Simulation summary

- CaFeO3 in Pnma: r2SCAN+U hyperbolic window width 0.00 eV, absorptive part ε2 of the interband dielectric function averaged from 800 to 2500 nm 6.4
- C8H8HgN4S2 in Fdd2, no. 43: r2SCAN+rVV10 zz component of the S electric-field-gradient tensor in its principal axis system 20.0 ×10²¹ V/m², asymmetry parameter of the electric field gradient at S 0.94, absolute value of the nuclear quadrupole coupling constant of sulfur 33.6 MHz, highest pure quadrupole resonance frequency of sulfur 19.1 MHz
- ZnRhTe in F-43m, no. 216, lattice fixed to that of MnRhTe: GGA-PBEsol near-Fermi-level density of states (DOS, window half-width ≈ 0.2 eV) 0.456 states/eV per atom, mean magnitude of the group velocity on the Fermi surface 6.490 10⁵ m/s, Hill-averaged shear modulus GH 21.58 GPa, modulus of elasticity (Hill average) 61.38 GPa, elastic constant C11 157.5 GPa, elastic constant C12 118.9 GPa
- WRh3 in P63/mmc: r²SCAN mean vibrational wavenumber of the W sublattice 135 1/cm, mean vibrational wavenumber of the Rh sublattice 186 1/cm
- Y6NiI10 in P-1: r2SCAN+rVV10 bulk-to-shear modulus ratio 1.46, vl 2.91 km s⁻¹, sound velocity vT (shear mode) 1.74 km s⁻¹, Debye-averaged speed of sound 1.93 km s⁻¹, θD 173 K, amorphous limit of the lattice thermal conductivity 0.33 W/(m K)
- Ti5Mn24 in I-43m: r²SCAN occupation n_3d per Ti atom 3.0, occupied Ti 3d band center relative to the Fermi level -1.59 eV, occupation n_3d per Mn atom 5.7, occupied Mn 3d band center relative to the Fermi level -2.96 eV
- Ag2CrS2F in P-3m1, spins up-up-down-down: M06-SX calculated band gap 1.78 eV
- TiN(001) on Y2Si2O7(110) (thortveitite structure): r2SCAN+rVV10 (remark: this method failed a lab check: a work of adhesion's change between two substrates) work of separation 1.15 J/m^2, W_adh (upper limit 2 × metal surface energy) 1.15 J/m^2, contact angle (CA) 111 deg